Crystal  Symmetry  Method  Result
NbCd$_2$AgF$_6$  P-31m, No. 162  vdW-DF3-opt2  unit cell volume (Z = 1) 158.1 Å³; volume per atom 15.81 Å³
SrLa2C6  P21  r2SCAN  unit cell volume (Z = 2) 303.1 Å³
Al$_2$MgGeN$_4$  I-42m, No. 121  vdW-DF-cx  unit cell volume 181.6 Å³; number of atoms in the cell 16; volume per atom 11.35 Å³
Hf$_2$ScKO$_6$  Amm2, No. 38  LAK  unit cell volume 277.7 Å³; number of atoms in the cell 20; volume per atom 13.88 Å³
GaHg$_2$NaS$_4$  I-42m, No. 121  BLYP  unit cell volume (Z = 2) 432.0 Å³
Mn2CoZnC  P4/mmm  PET-OMat-S (machine-learned potential)  unit cell volume 55.05 Å³; number of formula units Z 1
FeGeSi  Cmmm, No. 65  PBEsol  unit cell volume (24 atoms) 311.4 Å³; volume per atom 12.98 Å³
columbium carbide  P6$_3$/mmc, No. 194  BLYP  unit cell volume (Z = 2) 46.90 Å³
CaSn4Te5  I4/m  r2SCAN  unit cell volume 653.0 Å³; number of atoms in the cell 20
TaNi9Al2  P4/mmm  r2SCAN  unit cell volume (12 atoms) 135.5 Å³
PbAg$_2$MgSe$_4$  I-42m, No. 121  LDA  unit cell volume (Z = 2) 427.8 Å³
Al$_2$Pt$_3$Mo  P4/mmm, No. 123  PET-OMat-S (machine-learned potential)  unit cell volume (Z = 1) 89.25 Å³
hexagonal perovskite Nb$_4$Ba$_5$O$_{15}$  -  r²SCAN0  unit cell volume 340.1 Å³; number of atoms in the cell 24
Au$_4$Zr$_3$Ge$_2$  P-62m, No. 189  r2SCAN  unit cell volume (Z = 1) 167.2 Å³
Tl$_4$Mg$_5$Gd$_3$  P2/m, No. 10  r2SCAN  unit cell volume (Z = 1) 301.3 Å³; volume per atom 25.11 Å³
AgTiHfHg  Cmm2, No. 35  HSE06  unit cell volume (Z = 2) 154.7 Å³